Computed values

DFT-PBEsol gives GeMg2N4Sn (Pmn21, no. 31) a volume of 13 Å³/atom. r2SCAN+rVV10 with HSE06 band edges gives Te vacancy in MoTe2 (P-6m2) (site 2h at 1/3 2/3 0.06, in the growth that favours it most) a formation energy with Fermi level in mid gap of 2.48 eV. DFT-r2SCAN predicts that CoNbZn2 (F-43m, no. 216) has a states at the Fermi level per eV per atom of its element (Nb 4d) of 0.10, a states at the Fermi level per eV per atom of its element (Co 3d) of 0.22 and a states at the Fermi level per eV per atom of its element (Zn 3d) of 0.002. DFT-r2SCAN predicts that BaIrMnP2 (I-4m2, no. 119) has a resistivity times mean free path along worst axis of 79.9 ×10⁻¹⁶ Ω m². DFT-r2SCAN predicts that Al3CuZr2 (R-3m, no. 166) has a Curie temperature of 218 K, a mean field temperature of 399 K, a Curie Weiss temperature of 399 K and a magnon bandwidth of 513 meV. DFT-r2SCAN gives a neutral O vacancy in Gd2Sn2O7 (Fd-3m) a change of the net moment by a vacancy of 0.00 μB. DFT-r2SCAN predicts that α-zirconium oxide phosphate (at 300 K) has a cubic forces at classical thermal displacements percent of harmonic of 13, a four phonon percent of heat carrying phonons scattering of 20 and a tunnelling percent of conductivity of 9. r2SCAN+rVV10 gives TeO2 (tellurium dioxide) (Pmc21, no. 26) a hole mass (along c) of 0.72 m_e, a hole mass (along a) of 1.1 m_e and a hole mass (along b) of 7.8 m_e. DFT-r2SCAN predicts that As3NaSn4 (R-3m, no. 166) has a volume of 26 Å³/atom. DFT-PBEsol gives the (201) surface of Ir5Li3NiZn (Cm, no. 8) (no spin) a surface energy of 1.9 J/m2. r2SCAN+rVV10 predicts that Na3Ce2AcTe6 (C2/m) has an energy above hull of 2 meV/atom, a cohesive energy of 4.17 eV/atom, a density of 5.39 g/cm³ and a formation energy with spin-orbit coupling of -1.587 eV/atom. DFT-r2SCAN gives Mg2PdSc (Cmcm, no. 63) an energy of formation of -0.5 eV/atom. DFT-r2SCAN predicts that Co3Ga2V2 (R-3m, no. 166) has a bulk modulus of 171 GPa. DFT-HSE06 gives the (100) surface of Au3Sc (Pmmn, no. 59) (9.6 Å film) a computed band gap of 0.0 eV. r2SCANh predicts that CuIr4Li5Sc4Sn5W (I-4, no. 82) has a static permittivity of 27. r2SCAN+rVV10 with HSE06 band edges gives F-43m BP(111)B on Fm-3m CaF2(111) a valence offset (film less substrate) of 5.67 eV and a conduction offset (film less substrate) of -1.88 eV. DFT-r2SCAN predicts that LuAlB4 (Cmmm) has a plasma frequency of 4.30 eV, a rms Fermi velocity of 8.02 ×10⁵ m/s, a resistivity times mean free path of 22.6 ×10⁻¹⁶ Ω m², a lowest plasma frequency of 3.09 eV, a highest plasma frequency of 5.82 eV and a resistivity times mean free path along best axis of 13.0 ×10⁻¹⁶ Ω m². DFT-PBEsol gives mercury indium sulfide thiospinel an energy of formation of -0.5 eV/atom. HSE06 with spin–orbit coupling predicts that AgNbS3 (Cmcm, no. 63) has a undoped conductivity over relaxation time (300 K) of 0.0051 ×10¹⁸ per Ω m s, a undoped conductivity over relaxation time (600 K) of 0.21 ×10¹⁸ per Ω m s and a undoped conductivity over relaxation time (900 K) of 0.93 ×10¹⁸ per Ω m s. DFT-r2SCAN gives the point defect C_i in MgO6Ru2 (P42/mnm, no. 136) a volume that one added C atom takes up of 7.1 Å³ and a change of the cell's net moment with one C atom added of 0.87 μB. DFT-r2SCAN gives NiRh4Ti5 (P4/mmm, no. 123) a volume of 14 Å³/atom. HSE06+BSE predicts that CsCl-type calcium oxide (at 4 GPa) has a binding energy of the lowest direct exciton of 0.372 eV, an energy of the lowest bright exciton of 4.435 eV and a refractive index at 589 nm with excitons of 2.159. Experimentally, CaO (lime, rock-salt, Fm-3m) at ambient pressure has a refractive index of 1.846 (at 530 nm). DFT-r2SCAN predicts that CaPd2P2 (I4/mmm) has a resistivity at 300 K (a) of 31 μΩ cm and a resistivity at 300 K (c) of 12 μΩ cm. rVV10 predicts that the point defect Ge_In in Bi2Te3-type indium(III) telluride (R-3m, no. 166) (1 in 14) has a density of states within about 0.4 eV of the Fermi level of 0.407 states/eV per atom. DFT-r2SCAN predicts that SrCaNi10 (Pmmm) has a states at the Fermi level per eV per atom of its element (Sr 4d) of 0.22, a states at the Fermi level per eV per atom of its element (Ca 3d) of 0.16 and a states at the Fermi level per eV per atom of its element (Ni 3d) of 0.90. r2SCAN+U predicts that FeIn2O4 (I41/amd, no. 141) (at 300 K) has a frequency below which heat is carried in 100 nm grains (50%) of 73 cm-1 and a frequency below which heat is carried in 100 nm grains (90%) of 195 cm-1. HISS predicts that PtV2 (Fmmm, no. 69) has a volume of 14 Å³/atom. DFT-r2SCAN predicts that La6NbO12 (R-3, no. 148) has a computed band gap of 0.0 eV. DFT-r2SCAN gives BrGaLu (P-3m1, no. 164) a volume of 25 Å³/atom. DFT-r2SCAN gives N2Re5Ru (P2/m, no. 10) a volume of 12 Å³/atom. DFT-PBEsol predicts that the (311) surface of B2Ir5Sc2Ti (P4/mbm, no. 127) has a surface energy of 2.5 J/m2. DFT-r2SCAN gives AgMn2Pt9 (P4/mmm, no. 123) a mean Bader basin volume (Mn) of 9.5 Å³, a mean Bader basin volume (Pt) of 16.6 Å³ and a mean Bader basin volume (Ag) of 13.4 Å³.